r2SCAN run on W2RhPt (Pmm2) finished: interband ε2 (0.5 eV) = 40, interband ε2 (0.75 eV) = 41, interband ε2 (1 eV) = 36, interband ε2 (1.25 eV) = 34, interband ε2 (1.5 eV) = 27, interband ε2 (2 eV) = 24
r2SCAN run on Ba3Ir4Ga4 (I-43m) finished: electrons per atom (filled shells, Ga 4p) = 2.4, band centre from the Fermi level (filled shells, Ga 4p) = -2.67 eV
r2SCAN+rVV10 run on CsAuCl3 (Pm-3m) finished: field gradient Vzz (Cs) = 0.00 ×10²¹ V/m², field gradient Vzz (Au) = 0.00 ×10²¹ V/m², field gradient Vzz (Cl) = 24.9 ×10²¹ V/m², field gradient's asymmetry (Cl) = 0.00, quadrupole coupling size (Cl) = 49.1 MHz, highest NQR line (Cl) = 24.6 MHz
r2SCAN+rVV10 run on Sr6As3F (Cmc21) finished: field gradient Vzz (F) = -0.39 ×10²¹ V/m², field gradient's asymmetry (F) = 0.34
r2SCAN run on GeS2 (germanium disulfide) (I-42d), at 300 kelvin finished: median free path (heat carriers) = 37 nm, median speed (heat carriers) = 2.1 km/s, median lifetime (heat carriers) = 16 ps
HSEsol run on MgC2 (magnesium acetylide) (P4_2/mnm) finished: calculated smallest direct gap = 3.840 eV
r2SCAN run on MgCd3O4 (P-43m) finished: strongest Raman line = 111 cm-1, strongest Raman line percent of area = 59, strongest Raman line efficiency = 220 ×10⁻⁹ per cm per sr, total Raman efficiency = 370 ×10⁻⁹ per cm per sr, mean electronic permittivity = 4.85
r2SCAN run on Hf3Ti4Fe16In (P-43m) finished: formation energy = -0.21 eV per atom